Computed values

Crystal	Space group	System	Method	Remark	Result
C54-TiSi₂	-	-	HSE03	-	DOS within ~0.4 eV of EF 0.304 states/eV per atom
rocksalt CrN	-	palladium-for-chromium substitution, on 1 of 16 sublattice sites	hybrid DFT (HSE06)	not the ground state	DOS within ~0.4 eV of EF 0.041 states/eV per atom; spin polarisation near the Fermi level 79.72 %; largest local spin magnetic moment μ_spin 2.720 μB
TaPd2Al	Cmmm	-	DFT (PBEsol)	-	DOS within ~0.4 eV of EF 0.599 states/eV per atom; frequency of the highest optical mode at Γ in the computed cell 328.3 1/cm
Co3NiSi8	P4/mmm	-	DFT (LDA)	-	DOS within ~0.4 eV of EF 0.281 states/eV per atom
Ge2 Ni2 Zr1	No. 139	-	HSE12s	-	DOS within ~0.4 eV of EF 0.381 states/eV per atom
Au2 Mg1 Y1	No. 123	-	OFR2	-	DOS within ~0.4 eV of EF 0.484 states/eV per atom
Hf6 In2 Pt1	No. 189	neutral indium interstitial, supercell of 27 atoms	HISS	-	DOS within ~0.4 eV of EF 0.551 states/eV per atom
Al3 Ga3 Ir2 Rh4	No. 47	uniaxial strain ε = +2.4% along [100]	hybrid DFT (HSE06)	doubtful: the average over energy may be far from the value at the Fermi level itself, and can even change the other way	DOS within ~0.4 eV of EF 0.238 states/eV per atom
V4CoOs3	Im-3m	-	OFR2	-	DOS within ~0.4 eV of EF 0.905 states/eV per atom; spin polarisation near the Fermi level 31.68 %; largest local spin magnetic moment μ_spin 1.485 μB
Hf2 N5 Ti1 Zr2	No. 107	neutral zirconium-on-hafnium antisite defect (site 1 of 2), supercell of 50 atoms	mBEEF	-	DOS within ~0.4 eV of EF 0.356 states/eV per atom
Al2 Mn1 Ni1	No. 123	-	DFT (r2SCAN)	-	DOS within ~0.4 eV of EF 0.445 states/eV per atom; spin polarisation near the Fermi level -0.20 %; largest local spin magnetic moment μ_spin 3.064 μB
Nb1 S11 Se1 Ta3	No. 6	-	MVS	-	DOS within ~0.4 eV of EF 0.195 states/eV per atom
Sc2Pt11AuIn2	I4/mmm	-	DFT (PBEsol)	-	DOS within ~0.4 eV of EF 0.540 states/eV per atom
Al1 Ta1 Ti1 W1	No. 99	-	rSCAN	-	DOS within ~0.4 eV of EF 0.530 states/eV per atom
Co1 Mo1 W2	No. 40	-	r²SCAN+rVV10	-	DOS within ~0.4 eV of EF 0.771 states/eV per atom; spin polarisation near the Fermi level -20.63 %; largest local spin magnetic moment μ_spin 1.659 μB; energy of mixing ΔE_mix (reference states: Mo₃Co and W₃Co, both in space group Pm3̄n) -2.581 meV per atom
Si1 Ti1 V1	No. 129	-	WC	-	DOS within ~0.4 eV of EF 0.605 states/eV per atom
Ga1 Si2 Ta5	No. 140	neutral gallium vacancy, supercell of 32 atoms	DFT (PBEsol)	-	DOS within ~0.4 eV of EF 0.448 states/eV per atom
Al2 Co1 Cu3 Ti2	No. 6	neutral cobalt-on-copper antisite defect (next to 3 Al, 2 Co, 2 Cu and 2 Ti), supercell of 32 atoms	r²SCAN+rVV10	-	DOS within ~0.4 eV of EF 0.660 states/eV per atom
Al4 Au3 Sb1 Sr2	No. 115	neutral gold vacancy (4-fold site), supercell of 30 atoms	MS1	-	DOS within ~0.4 eV of EF 0.373 states/eV per atom
Nb2 Ta4 V1	No. 65	-	BLYP	-	DOS within ~0.4 eV of EF 1.057 states/eV per atom
Ir1 Ru7 Si8	No. 69	neutral iridium-on-silicon antisite defect (next to 8 Ru), supercell of 32 atoms	hybrid DFT (HSE06)	doubtful	DOS within ~0.4 eV of EF 0.225 states/eV per atom
Hf3Ta2S5Se5	P3m1	neutral Ta vacancy (site 1 of 2), 45-atom cell	r²SCAN+D3(BJ)	-	DOS within ~0.4 eV of EF 0.220 states/eV per atom
Cd5 Se8 Sn3	No. 166	(0001) biaxial strain, ε = -3%	hybrid DFT (HSE06)	-	DOS within ~0.4 eV of EF 0.119 states/eV per atom; E_strain 13.90 meV per atom; average in-plane stress (tensile positive) -3.094 GPa
La2 Mn1 N1 Zn1	No. 123	-	OFR2	-	DOS within ~0.4 eV of EF 0.643 states/eV per atom; largest local spin magnetic moment μ_spin 3.098 μB